Task: estimate the r²SCAN result for Mo$_{3}$CrB$_{4}$ (Imm2).
Answer: states at the Fermi level 0.32 per eV per atom